Task: estimate the r2SCAN with HSE06 band edges result for a chromium-for-vanadium substitution in t-VLaO4.
Answer: luminescence band width at 300 K for capture of a hole by the defect with charge 0 0.73 eV

Q: What does r2SCAN+rVV10 give for Ba3YScS6 (R-3c)?
A: The stiffness coefficient c11 is 96.9 GPa, the stiffness coefficient c12 is 35.4 GPa, the stiffness coefficient c13 is 27.8 GPa, the stiffness coefficient c33 is 130 GPa, the stiffness coefficient c44 is 32.4 GPa and the stiffness coefficient c14 is 3.3 GPa.

Q: What does r2SCAN+rVV10 give for amorphous C54Si46 at 2.598 g/cm³ (remark: a learned potential made the glass; the glass is under strong stress; this method failed its lab check; its conductivities tend to be low)?
A: The Allen-Feldman thermal conductivity at 300 K is 1.30 W/(m·K) and the thermal diffusivity coefficient at 300 K is 0.647 mm²/s.

Q: What does DFT-r2SCAN give for weberite-type NbNd3O7 (No. 62) (temperature: 300 K)?
A: The κph is 2.6 W/(m·K), the isotopically pure lattice thermal conductivity is 2.6 W/(m·K), the κL at 100 nm grain size is 2.1 W/(m·K), the lattice component of thermal diffusivity is 1.1 mm²/s, the heat capacity at constant volume (Cv) is 2.30 MJ/(m³ K) and the heat-capacity-weighted anharmonic phonon linewidth as a percentage of frequency is 3.3.

Task: estimate the r2SCAN+SOC result for Cs2Sb4S7 (No. 14).
Answer: valence-band spin splitting 0.00 meV, k-linear spin-splitting coefficient of the valence band 0.00 eV Å, spin splitting of the conduction band 0.00 meV and SOC-induced spin-splitting parameter α (conduction band) 0.00 eV Å

Task: estimate the r2SCAN with HSE06 band edges result for crystalline NbPd on amorphous ZrO2 with 2 O/nm² between them (remark: a learned potential made the glass; doubtful).
Answer: EF − Ev at the interface 3.793 eV

Q: What does DFT-r2SCAN give for In4Ba (No. 139)?
A: The max. phonon frequency is 170 cm⁻¹, the phonon band center is 88 cm⁻¹, the ΘD from the first moment of the phonon DOS is 168 K, the widest gap in the phonon density of states is 24 cm⁻¹, the zero-point vibrational energy (ZPVE) is 16.3 meV/atom and the constant-volume specific heat capacity at 298 K is 0.205 J g⁻¹ K⁻¹.

Q: What does DFT-r2SCAN give for Ti4Os3 (I4/mmm)?
A: The ΔEf is -0.7 eV per atom.

Q: What does WC give for PdAuAgSn2 (P3m1)?
A: The theoretical bandgap is 0.0 eV.

Task: estimate the HSE06+SOC result for electron transport in RhCuO2 (No. 194).
Answer: S (300 K, doping 1e+18 cm⁻³) -586 μV K⁻¹, S (300 K, doping 1e+19 cm⁻³) -389 μV K⁻¹, S (300 K, doping 1e+20 cm⁻³) -198 μV K⁻¹ and S (300 K, doping 1e+21 cm⁻³) -66 μV K⁻¹

Q: What does DFT-r2SCAN give for Ba2Ti6O11N2 (Cm)?
A: The barium 5p occupation number per atom is 5.9, the mean energy of the filled barium 5p states measured from the valence band edge is -10.96 eV, the titanium 3d occupation number per atom is 2.0, the mean energy of the filled titanium 3d states measured from the valence band edge is -3.31 eV, the oxygen 2p occupation number per atom is 5.0 and the mean energy of the filled oxygen 2p states measured from the valence band edge is -2.81 eV.

Task: estimate the DFT-r2SCAN result for ErPt2Si2 (P4/nmm) (remark: 4f moments left out).
Answer: magnetic moment 0.0 μB/atom